r²SCAN+rVV10 shifted to the HSE06 gap run on sodium silver tin bromide (NaAgSnBr6) [P312, trigonal] finished: zero-frequency electronic refractive index = 1.96, electronic part of the relative permittivity (ε_el) = 3.85, real part of the complex refractive index at 589 nm = 2.06, long-wavelength Δn = 0.034, double refraction for 589 nm light = 0.053, direct absorption edge (α = 1 μm⁻¹) = 2.36 eV
r²SCAN shifted to the HSE06 gap run on Na6O(AsO4)I [F-43m] finished: zero-frequency electronic refractive index = 1.64, electronic part of the relative permittivity (ε_el) = 2.70, real part of the complex refractive index at 589 nm = 1.67, V-number = 29, direct absorption edge (α = 1 μm⁻¹) = 3.72 eV, theoretical offset of the absorption onset above the band gap = 0.08 eV